DFT results

| Crystal | Symmetry | Method | ρph(300 K) [μΩ cm] | Electron mean free path due to electron-phonon scattering at 300 K [nm] |
|---|---|---|---|---|
| Fe4Pd3Au | I4/mmm | phonons alone in PBEsol, with the spins held in order, at 300 K | 3.39 | 51.0 |